Cmcm TiSi2(010) on Pnma BiCuS2(100) was studied in r²SCAN+rVV10, where its shortest interatomic distance across the interface equals 2.27 Å and its interface dipole barrier equals -0.975 eV. Fm-3m LaSe(100) on Pnma BeAl2O4(100) was studied in r²SCAN+rVV10, where its shortest interatomic distance across the interface equals 2.32 Å and its interface dipole barrier equals -0.19 eV. P6/mmm LaGa2(10-11) on I41/amd ScPO4(100) was studied in r²SCAN+rVV10, where its shortest interatomic distance across the interface equals 2.39 Å and its interface dipole barrier equals -0.63 eV. Pm-3m HoTl(110) on Pnma SrV2O6(101) was studied in r²SCAN+rVV10, where its shortest interatomic distance across the interface equals 2.05 Å and its interface dipole barrier equals -0.133 eV. NiAl (110) (Pm-3m) grown on ZnSnP2 (110) (I-42d) was studied in r²SCAN+rVV10, where its shortest interatomic distance across the interface equals 2.42 Å and its interface dipole barrier equals 0.251 eV. Pt (100) (Fm-3m) grown on TaON (111) (P2_1/c) was studied in r²SCAN+rVV10, where its shortest interatomic distance across the interface equals 2.02 Å and its interface dipole barrier equals 0.615 eV. GaAs (100) (F-43m) grown on InGaP2 (001) (P-4m2) [zincblende (100)], coincidence cell 4 was studied in r²SCAN+rVV10, where its shortest interatomic distance across the interface equals 2.38 Å. Within r²SCAN+rVV10, Pt (111) (Fm-3m) grown on PdTe (0001) (P6_3/mmc), coincidence cell 4 is found to have a shortest interatomic distance across the interface of 2.59 Å and a contact potential difference Φ(Pt) − Φ(PdTe) of 1.35 eV. Within r²SCAN+rVV10, Pd (111) (Fm-3m) grown on HfO2 (111) (Fm-3m) is found to have a shortest interatomic distance across the interface of 2.15 Å and an interface dipole barrier of 0.208 eV. Fd-3m ZnGa2O4(100) on Ibam SiSe2(010) was studied in r²SCAN+rVV10, where its shortest interatomic distance across the interface equals 1.66 Å. P4/mmm Sr2Nb5O9(001) on R-3m LiCoO2(10-14) was studied in r²SCAN+rVV10, where its shortest interatomic distance across the interface equals 2.04 Å and its interface dipole barrier equals -0.72 eV. Within r²SCAN+rVV10, Y4C5 (100) (Pbam) grown on SiSe2 (110) (Ibam) is found to have a shortest interatomic distance across the interface of 2.79 Å and an interface dipole barrier of -1.54 eV. Within r²SCAN+rVV10, Lu (10-10) (P6_3/mmc) grown on BaTiO3 (100) (P4mm) is found to have a shortest interatomic distance across the interface of 2.14 Å and an interface dipole barrier of -0.53 eV. Within r²SCAN+rVV10, Fm-3m Ag(100) on I-42d MgSiAs2(110), fit 3 is found to have a shortest interatomic distance across the interface of 2.53 Å and an interface dipole barrier of -0.370 eV. Within r²SCAN+rVV10, Al (111) (Fm-3m) grown on MgBe2N2 (0001) (P-3m1), coincidence cell 4 is found to have a shortest interatomic distance across the interface of 2.20 Å and an interface dipole barrier of 1.80 eV. Zr3Al3C5 (0001) (P6_3/mmc) grown on SrHCl (001) (P4/nmm) was studied in r²SCAN+rVV10, where its shortest interatomic distance across the interface equals 2.48 Å and its interface dipole barrier equals 0.0241 eV.